Simulation summary

LiInSiO4 (Pnma) (at 300 K) was studied in DFT (r2SCAN), where its κ_L ∥ a (within one 100 nm grain) equals 2.5 W/(m K), its intragrain lattice thermal conductivity along b for a grain size of 100 nm equals 3.3 W/(m K) and its lattice thermal conductivity κ_L of an individual 100 nm crystallite along the c axis equals 3.0 W/(m K).

cubic NaCl(110) deposited on hexagonal ZnO(11-20) was studied in r2SCAN+rVV10, where its ideal work of separation equals 0.685 J m⁻², its closest atomic contact across the interface equals 2.22 Å and its dipole-induced potential shift at the interface equals -1.12 eV.

glassy Mg22.1Si19.6O51.8N6.4 was studied in a learned potential, where its mass density equals 2.731 g/cm³, its total atom concentration equals 81.894 atoms/nm³ and its mean cationic coordination number equals 4.426.

MgS5SnSr2 (Cmc21, no. 36) was studied in hybrid DFT (HSE06), where its theoretical smallest valence-to-conduction band separation at the same k-point equals 1.58 eV, its theoretical band gap including spin-orbit coupling equals 1.57 eV and its theoretical min. direct gap (incl. SOC) equals 1.57 eV.

AlGaN3Sc (P-3m1, no. 164) was studied in PET-OMAD-S (machine-learned potential), where its lowest zone-center optical phonon frequency (negative if imaginary) equals 96.21 cm^-1, its average lattice thermal conductivity at room temperature equals 8.062 W/(m K), its 300 K lattice thermal conductivity (LTC) transverse to the c axis equals 8.568 W/(m K), its κ_L,c(300 K) equals 7.051 W/(m K) and its κ_l,avg (300 K, no isotope scattering) equals 8.085 W/(m K).

C10H10N2NiS8 (P21/c, no. 14) was studied in r2SCAN with spin–orbit coupling, where its valence-band spin-splitting energy equals 0.00 meV, its linear-in-k valence-band spin-splitting parameter equals 0.00 eV Å, its CB spin splitting equals 0.00 meV and its spin-splitting parameter α of the conduction band equals 0.00 eV Å.

A Cd vacancy (V_{Cd}) in CdK2O2 (Pbcn, no. 60) (growth conditions giving the lowest defect formation energy) was studied in r2SCAN with HSE06 band edges, where its energy of defect formation with the Fermi level at the gap centre equals 1.84 eV.

Within r2SCAN+rVV10, Be2MgP2 (P-3m1, no. 164) is found to have a mean atomic volume of 14.2 Å³/atom.

Within HSE06+D3(BJ), C2O6P2S2 (C2/c, no. 15) (at p = 6 GPa) is found to have a mean atomic volume of 12.4 Å³/atom.

Within hybrid DFT (HSE06), C7H7ClN2S (P-1, no. 2) is found to have a theoretical smallest valence-to-conduction band separation at the same k-point of 4.42 eV and a theoretical band gap including spin-orbit coupling of 4.40 eV.

AlHfPd2 (P63/mmc, no. 194) was studied in LAK, where its mean atomic volume equals 17.4 Å³/atom.

BiGaO3 (Cm, no. 8) was studied in DFT-PBEsol, where its low-frequency dielectric constant equals 48.5.